Crystal  Symmetry  Theory  Result
K2MgU3O11  R-3c  r²SCAN  average Bader charge of K 0.87 e; average Bader charge of Mg 1.78 e; average Bader charge of U 3.01 e; average Bader charge of O -1.14 e
SnBeKCl5  No. 15  r²SCAN+rVV10  average Bader charge of K 0.88 e; average Bader charge of Be 1.73 e; average Bader charge of Sn 1.37 e; average Bader charge of Cl -0.79 e
Sn2Ga3FeSc3  No. 189  r²SCAN  average Bader charge of Sc 1.48 e; average Bader charge of Fe -0.79 e; average Bader charge of Ga -0.30 e; average Bader charge of Sn -1.38 e
Ga2Ru3Nb  No. 123  r²SCAN  average Bader charge of Nb 1.34 e; average Bader charge of Ru -0.77 e; average Bader charge of Ga 0.48 e
Sn3GaIn3  No. 2  r²SCAN  average Bader charge of In 0.14 e; average Bader charge of Ga -0.08 e; average Bader charge of Sn -0.11 e
Sc6SiS5  No. 12  r²SCAN  average Bader charge of Sc 1.63 e; average Bader charge of Si -2.00 e; average Bader charge of S -1.56 e
MgIn4SnSe8  R3m  r²SCAN+rVV10  average Bader charge of Mg 1.65 e; average Bader charge of In 1.22 e; average Bader charge of Sn 1.03 e; average Bader charge of Se -0.95 e
Re4Sr7O19  No. 12  r²SCAN  average Bader charge of Sr 1.65 e; average Bader charge of Re 2.81 e; average Bader charge of O -1.20 e
KBa2Al2F11  I4/mmm  r²SCAN  average Bader charge of K 0.94 e; average Bader charge of Ba 1.74 e; average Bader charge of Al 2.63 e; average Bader charge of F -0.88 e
InZnGdTe3  No. 63  r²SCAN+rVV10  average Bader charge of Gd 1.72 e; average Bader charge of Zn 0.47 e; average Bader charge of In 0.59 e; average Bader charge of Te -0.93 e
NbCuS2  No. 194  r²SCAN  average Bader charge of Cu 0.41 e; average Bader charge of Nb 1.52 e; average Bader charge of S -0.97 e
ZnSeO4  No. 62  r²SCAN  average Bader charge of Zn 1.47 e; average Bader charge of Se 3.00 e; average Bader charge of O -1.12 e
Os2NBr8  C2/m  r²SCAN+rVV10  average Bader charge of Os 1.37 e; average Bader charge of N -0.70 e; average Bader charge of Br -0.25 e
Fr2KPdF6  I4/mmm  r²SCAN  average Bader charge of Fr 0.94 e; average Bader charge of K 0.89 e; average Bader charge of Pd 1.59 e; average Bader charge of F -0.73 e
Zn2PdNi  No. 123  r²SCAN  average Bader charge of Ni -0.25 e; average Bader charge of Pd -0.44 e; average Bader charge of Zn 0.35 e
Co6Nb5Ti  No. 71  r²SCAN  average Bader charge of Ti 1.34 e; average Bader charge of Nb 0.81 e; average Bader charge of Co -0.90 e